First-principles data

compound; space group; method; result
Zn2AuEuGe; Fmm2; DFT-PBEsol; "cell volume (20 atoms) 384.4 Å³; volume per atom 19.22 Å³"
InSb2Te; P4/mmm; r2SCAN+rVV10; "conventional cell volume 116.8 Å³; number of formula units Z 1"
RuHfSr2O6; C2/m; vdW-DF2; volume of the conventional unit cell (20 atoms) 278.9 Å³
SnW3Ta4; Im-3m; r2SCAN+rVV10; "unit-cell volume 275.5 Å³; number of atoms in the cell 16"